Calculated properties

orthorhombic PtTi3C [Cmcm, orthorhombic] was studied in DFT (r2SCAN), where its states at Fermi level with spin-orbit coupling equals 0.49 per eV per atom and its cohesive energy with spin-orbit coupling equals 6.24 eV/atom.

Within DFT (r2SCAN), Mg4NiAu3 [P4/mmm] is found to have a states at Fermi level with spin-orbit coupling of 0.32 per eV per atom.

tetragonal ScY4Te5 [I4/m, tetragonal] was studied in r²SCAN+rVV10, where its states at Fermi level with spin-orbit coupling equals 0.61 per eV per atom.

monoclinic Bi2Pd3Ca2 [C2/m, monoclinic] was studied in DFT (r2SCAN), where its states at Fermi level with spin-orbit coupling equals 0.45 per eV per atom.

Within DFT (r2SCAN), cubic Mn7BiO12 is found to have a states at Fermi level with spin-orbit coupling of 0.16 per eV per atom.

Within DFT (r2SCAN), monoclinic Au4Cu2Y3 [C2/m, monoclinic] is found to have a states at Fermi level with spin-orbit coupling of 0.53 per eV per atom.

hexagonal In3Au2PdY3 [P-62m, hexagonal] was studied in DFT (r2SCAN), where its states at Fermi level with spin-orbit coupling equals 0.45 per eV per atom.

Within DFT (r2SCAN), monoclinic SnIr2Ca8 [C2, monoclinic] is found to have a states at Fermi level with spin-orbit coupling of 0.53 per eV per atom.